Task: estimate the MACE-MPA-0 (machine-learned potential) result for Lu2Ba3O6 in I4/mmm, No. 139.
Answer: softest optical mode frequency at q = 0 (negative if unstable) 47.03 cm^-1

Q: What does PBEsol give for TaMg3N3 in Cmcm, No. 63 (+1% equibiaxial strain in (100))?
A: The softest optical mode frequency at q = 0 (negative if unstable) is 29.34 cm^-1.